Simulation summary

Task: estimate the r²SCAN + spin-orbit coupling result for TaHSe2 (space group R3m).
Answer: E_g (r2SCAN+SOC) 1.77 eV